Calculated properties

According to HSE06 hybrid DFT, NaEuMnH6 (space group F-43m) has a calculated direct band gap of 1.40 eV.